{"compound": "Cs4TlPb3F12", "space_group": "Im-3m", "method": "r²SCAN", "per-atom electron population of the occupied Pb(6s) states": 1.8, "band center ε_6s − EF of occupied Pb states [eV]": -5.97, "per-atom electron population of the occupied Pb(6p) states": 0.7, "band center ε_6p − EF of occupied Pb states [eV]": -5.06, "per-atom electron population of the occupied F(2p) states": 5.7, "band center ε_2p − EF of occupied F states [eV]": -4.15}
{"compound": "Ni₆IrPt", "space_group": "P4/mmm", "method": "r²SCAN", "per-atom electron population of the occupied Ni(3d) states": 8.7, "band center ε_3d − EF of occupied Ni states [eV]": -2.34, "per-atom electron population of the occupied Ir(5d) states": 8.1, "band center ε_5d − EF of occupied Ir states [eV]": -3.41, "per-atom electron population of the occupied Pt(5d) states": 9.1, "band center ε_5d − EF of occupied Pt states [eV]": -3.87}